When Be36 C35 Ge1 N72 [I-42m] is calculated with r²SCAN, the total magnetic moment per formula unit is 0.00 μB.

When Ni2 Si1 Ta1 [Pmc21] is calculated with r²SCAN, the magnetic moment is 0.00 μB/formula unit.

When dimanganese arsenide [Pm] is calculated with r²SCAN (remark: the magnetic order is undecided), the magnetic moment per formula unit is 0.00 μB.

We ran r²SCAN on Ba1 Ga1 Nd1 O4 [I4mm] (remark: 4f moments left out) and found that its net moment is 0.00 μB/formula unit.

We ran r²SCAN on Al1 Ga1 In1 Mn1 Ti4 [Pmmm] and found that its total magnetic moment per formula unit is 0.46 μB.

When SrLaMnO4 [I4mm] is calculated with r²SCAN (remark: the magnetic order is undecided), the net moment per formula unit is 4.00 μB.

We ran LDA on Mo1 Nb1 Te8 V2 [Pmm2] and found that its total magnetic moment is 1.77 μB per formula unit.

We ran LDA on Mn2 S6 Ti1 [P-3m1] and found that its total spin moment per formula unit is 5.77 μB.

When Hf3Ti2Co2Pd13 [P4/mmm] is calculated with PBEsol (remark: the magnetic order is undecided), the total magnetic moment is 0.00 μB/formula unit.

When S6 Sn1 Ti1 V1 [Cm] is calculated with HSE06+D3(BJ) (remark: another spin order may be lower), the magnetic moment is 1.00 μB per formula unit.

When Hf8 N9 [R-3m] is calculated with r²SCAN, the magnetic moment is 0.00 μB/formula unit.

When Na1 O3 Ru1 [P21/m] is calculated with PBEsol (remark: another spin order may be lower), the total magnetic moment is 0.96 μB per formula unit.

We ran r2SCAN+rVV10 on Ba4 H10 Li3 [I4/mmm] (remark: the magnetic order is undecided) and found that its total spin moment per formula unit is 1.00 μB.

When Li1 O6 Ti1 W1 Zn1 [R3] is calculated with r2SCAN+rVV10, the total spin moment is 1.0 μB/formula unit.

We ran r2SCAN+rVV10 on At4 Cs2 Eu1 [I4/mmm] and found that its net magnetic moment is 0.00 μB/formula unit.

When Ge16 O47 Pt1 Ti8 [P1] is calculated with HSE06, the magnetic moment per formula unit is 0.00 μB.